Computed values

* scandium telluride (ScTe2) (C2/m): PBEsol cell volume V (12 atoms) 311.8 Å³
* KReO2F4 (P-421m): r2SCAN+rVV10 volume of the unit cell (Z = 2) 276.0 Å³, volume per atom 17.25 Å³
* BaGeLa2N4 (Cmcm): r2SCAN cell volume V (32 atoms) 569.9 Å³
* cadmium sulfide (CdS) (C2): rVV10 volume of the unit cell (12 atoms) 270.6 Å³, volume per atom 22.55 Å³